At the GGA-PBEsol level, wurtzite MgSe (P63mc, no. 186) ((0001)-plane biaxial strain: +1%) shows a lowest optical phonon at the zone centre (negative if imaginary) of 56.21 cm⁻¹, a mean electronic relative permittivity of 4.761, a long-wavelength refractive index (mean over directions) of 2.182 and a birefringence (extraordinary less ordinary index) of 0.034. When unstrained MgSe (phase not stated) is measured, the refractive index is 2.42 (at 589 nm). When unstrained MgSe (rock-salt, Fm-3m) is measured, the electronic permittivity is 5.95.

At the HSE06+D3 level, orthorhombic BS (Fmm2, no. 42) shows a lowest optical phonon at the zone centre (negative if imaginary) of 201.3 cm⁻¹.